1. NbRuAl$_{2}$ in I$\bar{4}$m2: PET-OMat-S (machine-learned potential) unit-cell volume (8 atoms) 123.0 Å³
2. Cd$_{3}$Mg$_{3}$S$_{4}$Te$_{2}$ in P3m1: HSE cell volume V 328.1 Å³, number of formula units Z 1, volume per atom 27.34 Å³
3. FeCo$_{3}$Se$_{8}$ in R$\bar{3}$: GGA-PBE volume of the conventional unit cell (hexagonal axes) 596.0 Å³, number of atoms in the cell 36, volume per atom 16.55 Å³
4. TiAuTl$_{2}$ in P4/mmm: GGA-PBEsol unit cell volume (4 atoms) 79.43 Å³
5. CdMg$_{4}$SeTe$_{4}$ in Imm2: SevenNet-l3i5 (machine-learned potential) volume of the conventional unit cell 668.6 Å³, number of formula units Z 2
6. ordered InSe$_{0.5}$S$_{0.5}$ in Cm: PBE+D3(BJ) cell volume (8 atoms) 221.6 Å³, volume per atom 27.70 Å³
7. Sc$_{2}$Mn$_{3}$ZnCd$_{3}$ in Cm: r2SCAN+rVV10 unit-cell volume 289.5 Å³, number of atoms in the cell 18, volume per atom 16.08 Å³
8. Mg3Zn3S2Se4 in Cm: HSE unit cell volume 565.5 Å³, number of formula units Z 2, volume per atom 23.56 Å³
9. BiSbO$_{4}$ in Cmmm: GGA-PBEsol conventional cell volume (12 atoms) 171.6 Å³, volume per atom 14.30 Å³
10. Cu$_{2}$NF in P$\bar{4}$m2: r2SCAN+rVV10 cell volume V 45.79 Å³, number of formula units Z 1, volume per atom 11.45 Å³
11. Hf$_{3}$AlCN in P$\bar{3}$m1: r²SCAN unit cell volume (12 atoms) 176.9 Å³
12. CuMnO3 in Imm2: r²SCAN volume of the unit cell 368.0 Å³, number of formula units Z 8, volume per atom 9.200 Å³